First-principles data

- Cd2HgS2Te [Cm]: DFT-PBEsol (remark: doubtful: it relaxed to a cell whose proportions differ from the given one's by over 8%) volume of the unit cell 332.8 Å³, number of formula units Z 2
- La5PS4 [I4/mmm]: r2SCAN+rVV10 unit cell volume (Z = 2) 514.2 Å³
- CoCuGaZn [P4mm]: DFT-r2SCAN conventional cell volume (4 atoms) 49.20 Å³
- GaInSe3 [Cmc2_1]: r2SCAN+D3(BJ) cell volume V 512.4 Å³, number of atoms in the cell 20, volume per atom 25.62 Å³
- Al3AsP2 [Imm2]: PET-MAD-S 1.6 (machine-learned potential) conventional cell volume 255.5 Å³, number of formula units Z 2
- BiCu3InNi3 [Pm]: DFT-PBEsol volume of the conventional unit cell 109.3 Å³, number of atoms in the cell 8
- BiFe2I8 [Cm]: r2SCAN+U+rVV10 unit cell volume 892.5 Å³, number of atoms in the cell 22, volume per atom 40.57 Å³
- ClNa: LAK unit cell volume (Z = 4) 170.7 Å³, volume per atom 21.34 Å³